First-principles data

At the r²SCAN+rVV10 level, TaC₂O₄ in Cm shows a unit-cell volume of 407.1 Å³ and a number of formula units Z of 4.

At the r²SCAN+U+rVV10 level, Co₂In₂ZrTeO₁₀ in P2₁/c shows a unit cell volume (64 atoms) of 731.5 Å³.

At the rMS-RPBEl level, Y2S in P63mc shows a unit-cell volume of 158.4 Å³ and a number of formula units Z of 2.

At the r2SCAN level, PdCu₃Be₂ in P4/mmm shows a unit cell volume of 64.50 Å³, a number of atoms in the cell of 6 and a volume per atom of 10.75 Å³.

At the LDA level, SnGeS₄ in I4̄ (remark: doubtful: it relaxed to a cell whose proportions differ from the given one's by over 8%) shows a volume of the conventional unit cell (12 atoms) of 285.8 Å³.

According to r2SCAN, CsRbH₂ in P4/mmm has a unit cell volume (4 atoms) of 120.2 Å³.

At the r2SCAN level, In₂Ga₃P₅ in R3m shows a cell volume V (hexagonal axes, 30 atoms) of 671.7 Å³.

According to MACE-MPA-0 (machine-learned potential), VIn₃Ga in R3̄m has a volume of the unit cell (hexagonal axes) of 351.9 Å³, a number of atoms in the cell of 15 and a volume per atom of 23.46 Å³.

At the r2SCAN level, Nb4GeC3 in P63/mmc shows a unit cell volume of 205.1 Å³, a number of atoms in the cell of 16 and a volume per atom of 12.82 Å³.

At the r2SCAN level, CdHg3O4 in Pm-3m shows a unit cell volume (8 atoms) of 112.2 Å³.

According to r2SCAN, orthorhombic PdSn has a cell volume V of 156.2 Å³ and a number of formula units Z of 4.

According to MACE-MPA-0 (machine-learned potential), Mg₂CdZnSe₄ in P4̄m2 has a volume of the unit cell of 216.0 Å³, a number of formula units Z of 1 and a volume per atom of 27.00 Å³.

According to r2SCAN, PdCrS₂ in P6₃/mmc has a unit-cell volume of 130.6 Å³ and a number of atoms in the cell of 8.

At the PBE level, Au₅Zn in R32 shows a unit cell volume (hexagonal axes) of 317.2 Å³ and a number of atoms in the cell of 18.

According to PBE, Ba₂FeOsO₆ in Fm3̄m has a unit cell volume (40 atoms) of 532.8 Å³.

At the r2SCAN level, Ca₂Ir₃Sn in R3̄m shows a unit cell volume (hexagonal axes, 18 atoms) of 346.3 Å³.

According to PBE+U, Cu₂MnAlO₅ in P6₃/mmc has a conventional cell volume of 195.3 Å³ and a number of formula units Z of 2.

At the r2SCAN level, Ni₃AgCu₂Al₂ in R3m shows a volume of the unit cell (hexagonal axes, Z = 3) of 294.6 Å³.

At the PBE+U level, Ba₂CaV₂O₇ in Cmc2₁ shows a volume of the unit cell of 663.4 Å³ and a number of formula units Z of 4.

According to r2SCAN, Rb3NbF8 in P63mc has a cell volume V (Z = 2) of 414.0 Å³ and a volume per atom of 17.25 Å³.

At the r2SCAN level, Ba3CaCu5Ag in P21/m shows a volume of the unit cell of 535.2 Å³ and a number of atoms in the cell of 20.

At the r2SCAN level, lautite (CuAsS) shows a unit cell volume (12 atoms) of 231.2 Å³.

At the r²SCAN+D3(BJ) level, Pt₄S₃Se₅ in P3m1 shows a unit cell volume of 242.0 Å³ and a number of formula units Z of 1.

At the LDA level, Sc₃Ti₃FeBi₂ in P6̄2m (remark: doubtful) shows a unit cell volume of 174.6 Å³ and a number of atoms in the cell of 9.